CsFeMo₂O₈ (P3̄), at T = 300 K by r²SCAN+U → cubic force at classical thermal amplitudes (% of harmonic) 15
V₅Al₂C₃ (R3̄m) by r2SCAN → 1D u_rms(V) at 298 K 0.051 Å, 1D u_rms(Al) at 298 K 0.071 Å, 1D u_rms(C) at 298 K 0.058 Å
CaPd₆Ga₁₂ (R3̄m) by r2SCAN → ρλ along the worst axis 36.7 ×10⁻¹⁶ Ω m²
Cd4SSe2Te (I-42m) by r2SCAN → average electron effective mass 0.10 mₑ
HoRu₂Ge₂ (I4/mmm) by r2SCAN → reflectance at 450 nm 41 %, reflectance at 550 nm 44 %, reflectance at 633 nm 47 %, reflectance at 650 nm 47 %
paratellurite (TeO₂), Ho atom occupying a Te lattice site by HSE06 (remark: 4f levels left out) → (3+/2+) triple donor level above the valence band 0.37 eV, (3+/2+) triple donor level below the conduction band 3.79 eV
laurionite-type Ba(OH)I by r²SCAN, without spin-orbit coupling, over all directions → average electron effective mass 0.38 mₑ
LaSF (P-6m2), (11-20) surface, 8.2 Å film by r2SCAN → surface energy per unit area 0.88 J/m²
NaInI₄ (P2₁/c) by r²SCAN+rVV10 → hull distance 0.0 meV atom⁻¹, cohesive energy 2.50 eV/atom, crystallographic density D_x 4.36 g/cc, formation enthalpy with spin-orbit coupling -0.889 eV/atom
Ca2InBi2 (P63/mmc) by r²SCAN+rVV10 → spectral position of the reflectivity minimum 450 nm, R_min at the reflectivity dip 42 %
WIrCu (P4/nmm) by PBEsol → softest optical mode frequency at q = 0 (negative if unstable) 61.11 cm^-1, phonon contribution to the basal-plane electrical resistivity at 300 K 11.60 μΩ cm, phonon-limited resistivity along the c axis at 300 K 29.62 μΩ cm, λ_e-ph 0.423, mean free path of electrons at 300 K 5.751 nm
BaIn2As2 (P21/m) by r²SCAN+rVV10 → hull distance 0.0 meV atom⁻¹, cohesive energy 3.53 eV/atom, crystallographic density D_x 5.88 g/cc
BaCu₂Se₂(101)/Sb₂Te₃(0001) by r²SCAN+rVV10 → work of interfacial separation 0.404 J/m², minimum distance across the interface d_min 2.65 Å, interfacial dipole 0.0767 eV
CsAgCdBr₄ (P2₁/m) by HSE06 → theoretical minimum direct energy gap 3.34 eV, theoretical E_g (with SOC) 3.30 eV
thortveitite-type Sc2Ge2O7 (C2/m), (110) surface, 5.1 Å film by HSEsol → valence band maximum below the vacuum level 8.32 eV
MnCo₅Pt₆ (P2/m) by r2SCAN → n(Mn 3d) per atom summed over filled states 5.6, occupied Mn 3d band center relative to the Fermi level -2.68 eV, n(Co 3d) per atom summed over filled states 7.6, occupied Co 3d band center relative to the Fermi level -2.80 eV, n(Pt 5d) per atom summed over filled states 9.0, occupied Pt 5d band center relative to the Fermi level -3.71 eV
NbMo₂Ga (Fm3̄m) by r2SCAN → crystallographic density D_x 9.30 g/cc, cohesive energy 5.09 eV/atom, DOS at the Fermi level 0.897 per eV per atom
C₁₄H₁₈O₃ (P1) by r²SCAN+rVV10 → stiffness matrix element C11 17.4 GPa, stiffness matrix element C12 7.2 GPa, stiffness matrix element C13 8.5 GPa, stiffness matrix element C22 13.0 GPa, stiffness matrix element C23 8.1 GPa, stiffness matrix element C33 23.0 GPa
Ti₃Mo₂Ir (Cmmm) by r2SCAN → real part ε_1 of the complex permittivity for 633 nm light -0.96, ε″(633 nm) 28
Ni₅GaP (P4/mmm) by LDA → formation energy from the elements -0.52 eV/atom
HfAl₄C₄ (P3̄m1) by r2SCAN → Δa/a (%) per 1% ΔV/V 0.32, relative change in cell parameter c (%) for a relative volume change of 1% 0.36
ScTi2Ta (P4/mmm) by r2SCAN → μ_0M_s 0.16 T, P(E_F) 7 %
Fr₃Hg₂Cl₇ (I4/mmm) by r²SCAN+SOC → spin-orbit-induced spin splitting in the valence band 0.00 meV, α (VB spin splitting) 0.00 eV Å, conduction-band spin splitting 0.00 meV, conduction-band spin-splitting constant α 0.00 eV Å
zinc-blende BAs, V_B-mediated Zr_B diffusion, 2- charge state by HSE06 → 3D migration energy barrier E_m 3.03 eV